DFT results

Formula  Symmetry  Method  Net moment [μB/formula unit]
BiSnRb  No. 62  GGA-PBE  0.00